{"formula": "Ag2CdO4", "sg": "I4_1/a", "case": "native O interstitial (O(i))", "xc": "r2SCAN with HSE06 band edges", "zero-phonon energy for electron capture at a centre of charge +1 [eV]": 1.26, "Franck–Condon relaxation energy on electron trapping by the +1 charge state [eV]": 0.47, "mean energy of the phonons coupled to electron capture by a center of charge +1 [meV]": 49, "classical barrier height E_b for radiationless electron capture at defect charge +1 [eV]": 0.32, "peak emission energy E_em for electron capture at charge +1 (if radiative) [eV]": 0.78, "free-to-bound emission linewidth at 300 K (electron capture in charge state +1) [eV]": 0.42}
{"formula": "Ag6MgS4", "sg": "P4_2/nmc", "xc": "r2SCAN", "remark": "has imaginary modes; without LO-TO splitting", "highest-frequency Γ mode without LO–TO splitting [cm⁻¹]": 387}
{"formula": "In5AlP4Sb2", "sg": "Cm", "xc": "r2SCAN", "volume per atom [A^3/atom]": 27.8}
{"formula": "Y3Cu2Si4", "sg": "C2/m", "xc": "r2SCAN", "formation energy [eV/atom]": -0.79}
{"formula": "AmMo(PO4)2", "sg": "C2/m", "xc": "r2SCAN+U shifted to the HSE06 gap", "static index of refraction (electronic only)": 1.83, "ε_∞": 3.33, "n at 589 nm": 1.97, "long-wavelength Δn": 0.081, "optical birefringence at 589 nm": 0.422, "direct absorption onset at α = 1 μm⁻¹ [eV]": 2.12}
{"formula": "Pt3Ag5", "sg": "Cmmm", "xc": "r2SCAN", "formation energy [eV/atom]": 0.00}
{"formula": "LiGaW2O8", "sg": "P2/c", "case": "H at an interstitial site (H(i)), in the growth environment that most promotes this defect", "xc": "r2SCAN with HSE06 band edges", "remark": "further charges may be stable", "formation energy with the Fermi level at midgap [eV]": -0.37}
{"formula": "Ac2CuCoO6", "sg": "C2/m", "xc": "HSE06", "magnitude of the largest Co magnetic moment within atomic spheres [μB]": 2.91, "magnitude of the largest Cu magnetic moment within atomic spheres [μB]": 1.00}
{"formula": "LuScMn2Ru2Si4", "sg": "C222", "xc": "PBEsol", "formation energy [eV/atom]": -0.73}
{"formula": "Cs2Fe2P3O8F7", "sg": "Aea2", "xc": "r2SCAN+U", "electron effective mass m_e* along the b direction [m_e]": 21}
{"formula": "niobium dioxide (NbO2)", "sg": "P-1", "case": "300 K", "xc": "r2SCAN", "median speed of heat-carrying phonons along the lowest-κ direction [km/s]": 2.0, "median lifetime of heat-carrying phonons along the direction of lowest thermal conductivity [ps]": 9.7}
{"formula": "Y2CoPd", "sg": "P4/mmm", "xc": "r2SCAN", "density of states at the Fermi level [per eV per atom]": 0.45}